DFT results

We ran hybrid DFT (HSE06) on MgZnGe₂O₆ (No. 15) and found that its electronic dielectric constant is 3.28, its index of refraction (n) is 1.81, its linear birefringence is 0.048, its sub-gap reflectivity R is 0.083 and its electronic polarizability is 11.4 Å³ per formula unit.

When RuAsP (Pmn21) is calculated with hybrid DFT (HSE06), the electronic dielectric constant is 16.1, the index of refraction (n) is 4.02, the linear birefringence is 0.360, the sub-gap reflectivity R is 0.361 and the electronic polarizability is 9.38 Å³ per formula unit.

When iron(III) molybdate (Fe₂Mo₃O₁₂) (No. 60) is calculated with HSE06, on the structure from r2SCAN+U, the electronic dielectric constant is 3.61.

When lanthanum(III) phosphate (LaPO₄) (No. 14) is calculated with hybrid DFT (HSE06), the electronic dielectric constant is 3.18, the index of refraction (n) is 1.78, the linear birefringence is 0.057, the sub-gap reflectivity R is 0.079 and the electronic polarizability is 7.75 Å³ per formula unit. In the lab, it shows a refractive index of 1.785 (monazite, at 589 nm, least principal value).

When double perovskite Ca₂ScNbO₆ is calculated with hybrid DFT (HSE06), the electronic dielectric constant is 4.21, the index of refraction (n) is 2.05, the linear birefringence is 0.017, the sub-gap reflectivity R is 0.119 and the electronic polarizability is 15.0 Å³ per formula unit.

When Ag2MgO4 (I41/a) is calculated with DFT (r2SCAN) (remark: has imaginary modes), the electronic dielectric constant is 8.56, the index of refraction (n) is 2.92, the linear birefringence is 0.535, the sub-gap reflectivity R is 0.241, the electronic polarizability is 13.6 Å³ per formula unit and the highest polar LO phonon frequency is 650 cm^-1.

We ran r2SCAN+rVV10 and HSE06 on C2H10F10N2Np2 (C2/c) and found that its electronic dielectric constant is 2.56, its ionic part of the relative permittivity is 7.74, its index of refraction (n) is 1.60, its linear birefringence is 0.039, its sub-gap reflectivity R is 0.053 and its electronic polarizability is 19.7 Å³ per formula unit.

When niobium trisulphide-I (No. 2) is calculated with r2SCAN and r2SCAN+rVV10, the electronic dielectric constant is 9.47, the ionic part of the relative permittivity is 0.92, the index of refraction (n) is 3.08, the linear birefringence is 0.971, the sub-gap reflectivity R is 0.260 and the electronic polarizability is 13.6 Å³ per formula unit.

When MgZnTe2 (Pmc21) is calculated with hybrid DFT (HSE06), the electronic dielectric constant is 6.01, the index of refraction (n) is 2.45, the linear birefringence is 0.035, the sub-gap reflectivity R is 0.177 and the electronic polarizability is 18.4 Å³ per formula unit.

When Mg₂GaO₂(BO₃) (No. 55) is calculated with DFT (r2SCAN), the electronic dielectric constant is 3.12, the ionic part of the relative permittivity is 5.93, the index of refraction (n) is 1.77, the linear birefringence is 0.012, the sub-gap reflectivity R is 0.077 and the electronic polarizability is 8.29 Å³ per formula unit.

We ran r2SCAN and r2SCAN+rVV10 on HfS2 (R-3m) and found that its electronic dielectric constant is 7.24, its ionic part of the relative permittivity is 18.0, its index of refraction (n) is 2.69, its linear birefringence is 0.834, its sub-gap reflectivity R is 0.210 and its electronic polarizability is 11.1 Å³ per formula unit. Measurements on HfS2 (CdI2 type, P-3m1) find an electronic permittivity of 6.2 (in the basal plane, 298 K, infrared reflectance). Measurements on HfS2 (P-3m1) find a refractive index of 2.49.

We ran r2SCAN and r2SCAN+rVV10 on Rb₃PbCl₅ (No. 62) and found that its electronic dielectric constant is 2.90, its ionic part of the relative permittivity is 5.50, its index of refraction (n) is 1.70, its linear birefringence is 0.007, its sub-gap reflectivity R is 0.067 and its electronic polarizability is 25.6 Å³ per formula unit.